Calculated properties

Mo3Co2Cu3 (space group P-62m) by MACE-MPA-0 (machine-learned potential) (remark: without LO-TO splitting) => highest Γ-point phonon frequency 208 cm-1